First-principles data

Formula  Space group  Method  Result
WMoS3Se  P2/m  SevenNet-l3i5+D3(BJ) (machine-learned potential)  conventional cell volume 214.3 Å³; number of formula units Z 2
Zr3Si3TeSe2  Cmm2  r2SCAN+rVV10  volume of the unit cell 721.1 Å³; number of formula units Z 4; volume per atom 20.03 Å³
MgZn3O4  C2/m  rigid-ion Morse (force field)  cell volume 392.3 Å³; number of formula units Z 4; volume per atom 12.26 Å³
ThOsIrSi2  P4/nmm  DFT (r2SCAN)  volume of the conventional unit cell (10 atoms) 173.9 Å³
Ca12GdAl14  C2/m  PBE+U  unit-cell volume (54 atoms) 1388 Å³
Ti2ZnPb  P4/mmm  HSEsol  unit cell volume (4 atoms) 68.68 Å³
ordered GeS0.5Se0.5  P4/mmm  PW91  volume of the unit cell 88.72 Å³; number of atoms in the cell 4
La4SiP2Se  P-1  PET-MAD-S 1.6 (machine-learned potential)  unit cell volume (16 atoms) 455.9 Å³
hcp Ag  P6_3/mmc  DFT-PBE  volume of the conventional unit cell 35.99 Å³; number of atoms in the cell 2
B2 CoFe  Pm-3m  DFT (r2SCAN)  cell volume V 22.83 Å³; number of formula units Z 1
ZnSnP2  P-3m1  DFT (r2SCAN)  volume of the conventional unit cell (Z = 6) 544.3 Å³; volume per atom 22.68 Å³
Ge2BiSb3Se8  C222  DFT-PBE  unit cell volume (28 atoms) 757.2 Å³